DFT results

## trigonal TiSi₅C₆ (No. 156)
r2SCAN results
lowest optical-branch frequency at the BZ center (negative for an imaginary mode): 85.84 cm-1

## orthorhombic ordered GaP₀.₈Sb₀.₂ (No. 44), +0.5% biaxial strain parallel to (100)
PBEsol results
lowest optical-branch frequency at the BZ center (negative for an imaginary mode): 54.85 cm-1

## tetragonal LiYSe₂ (No. 141)
HSEsol+SOC results
lowest optical-branch frequency at the BZ center (negative for an imaginary mode): 77.98 cm-1

## orthorhombic NbZr₂TiN₄ (No. 25)
PBEsol results
lowest optical-branch frequency at the BZ center (negative for an imaginary mode): 177.8 cm-1
electron-phonon coupling constant λ: 0.489
electron mean free path λ (300 K): 5.463 nm

## rhombohedral LiNbSeO₆ (No. 146)
PET-OMat-S (machine-learned potential) results
lowest optical-branch frequency at the BZ center (negative for an imaginary mode): 160.9 cm-1
Tr(κ_L)/3 at room temperature: 6.718 W m-1 K-1
300 K lattice thermal conductivity (LTC) transverse to the c axis: 6.669 W m-1 K-1
phonon thermal conductivity along the c-axis at room temperature: 6.815 W m-1 K-1
mean κ_lat of the monoisotopic crystal at room temperature: 6.745 W m-1 K-1

## trigonal Mn₂Fe₇ (No. 162)
PET-OMat-S (machine-learned potential) results
remark: not the ground state
lowest optical-branch frequency at the BZ center (negative for an imaginary mode): 115.3 cm-1

## cubic LiNbOsGe (No. 216)
LDA results
lowest optical-branch frequency at the BZ center (negative for an imaginary mode): 188.4 cm-1

## Ba2HfZrO6 (Fm-3m), at 10 GPa
PBEsol results
lowest optical-branch frequency at the BZ center (negative for an imaginary mode): -75.18 cm-1

## tetragonal ordered Hf₀.₅Zr₁.₅Pd (No. 99), under 4 GPa pressure
SevenNet-0 (machine-learned potential) results
lowest optical-branch frequency at the BZ center (negative for an imaginary mode): 52.14 cm-1

## tetragonal W₂Ru₂CuAl₃ (No. 99)
PET-MAD-S 1.6 (machine-learned potential) results
lowest optical-branch frequency at the BZ center (negative for an imaginary mode): 103.2 cm-1

## trigonal Sr₃SSe₂ (No. 164), +1% [11̄00] uniaxial strain, lateral dimensions fixed
HISS results
lowest optical-branch frequency at the BZ center (negative for an imaginary mode): 77.93 cm-1

## tetragonal Li₂CdSnS₄ (No. 121), +3% biaxial strain parallel to (001)
PBEsol results
lowest optical-branch frequency at the BZ center (negative for an imaginary mode): 70.46 cm-1
mean high-frequency relative permittivity: 5.459
directionally averaged long-wavelength refractive index: 2.337
extraordinary minus ordinary refractive index: -0.113

## orthorhombic Cu₂ZnSiS₂Se₂ (No. 42), under 4 GPa pressure
r2SCAN results
lowest optical-branch frequency at the BZ center (negative for an imaginary mode): 68.05 cm-1

## orthorhombic MgTiCu₄ (No. 65)
PBEsol results
lowest optical-branch frequency at the BZ center (negative for an imaginary mode): 14.81 cm-1

## rhombohedral Bi₂Sb₂S₃Te₃ (No. 166), [11̄00]–[0001] shear strain: +4.5%
rVV10 results
lowest optical-branch frequency at the BZ center (negative for an imaginary mode): 12.58 cm-1

## tetragonal BeMgSnSiP₄ (No. 82)
PBEsol results
lowest optical-branch frequency at the BZ center (negative for an imaginary mode): 112.0 cm-1
mean high-frequency relative permittivity: 10.10
directionally averaged long-wavelength refractive index: 3.178

## monoclinic GeH₄ (No. 15), under 8 GPa pressure
rVV10 results
lowest optical-branch frequency at the BZ center (negative for an imaginary mode): 70.62 cm-1

## T′-La₂CuO₄, +3% biaxial strain parallel to (110)
PET-MAD-S 1.6 (machine-learned potential) results
lowest optical-branch frequency at the BZ center (negative for an imaginary mode): 99.35 cm-1

## hexagonal LiNbO₂ (No. 194)
PBEsol results
lowest optical-branch frequency at the BZ center (negative for an imaginary mode): 70.66 cm-1
Tr(κ_L)/3 at room temperature: 21.84 W m-1 K-1
300 K lattice thermal conductivity (LTC) transverse to the c axis: 30.15 W m-1 K-1
phonon thermal conductivity along the c-axis at room temperature: 5.229 W m-1 K-1
mean κ_lat of the monoisotopic crystal at room temperature: 22.22 W m-1 K-1

## cubic MgHfPtZn (No. 216)
PBEsol results
lowest optical-branch frequency at the BZ center (negative for an imaginary mode): 97.59 cm-1

## rock-salt SrO (No. 225), -0.8% uniaxial strain parallel to [111]
r2SCAN results
lowest optical-branch frequency at the BZ center (negative for an imaginary mode): 215.7 cm-1
mean high-frequency relative permittivity: 3.519
directionally averaged long-wavelength refractive index: 1.876
extraordinary minus ordinary refractive index: -0.004
measured: unstrained SrO (Fm-3m): electronic permittivity = 3.3 (from n squared), refractive index = 1.867 (at 600 nm)

## ilmenite-type MgGeO₃ (No. 148), -0.5% uniaxial strain parallel to [0001]
r2SCAN results
lowest optical-branch frequency at the BZ center (negative for an imaginary mode): 214.7 cm-1
Tr(κ_L)/3 at room temperature: 17.79 W m-1 K-1
300 K lattice thermal conductivity (LTC) transverse to the c axis: 19.10 W m-1 K-1
phonon thermal conductivity along the c-axis at room temperature: 15.16 W m-1 K-1
mean κ_lat of the monoisotopic crystal at room temperature: 18.30 W m-1 K-1

## tetragonal YHf₂NbO₈ (No. 82)
MACE-MPA-0 (machine-learned potential) results
lowest optical-branch frequency at the BZ center (negative for an imaginary mode): 89.69 cm-1

## GeZr3C3Sn (Amm2), on the lattice of GeTa3C3Sn
PET-MAD-S 1.6 (machine-learned potential) results
lowest optical-branch frequency at the BZ center (negative for an imaginary mode): 51.69 cm-1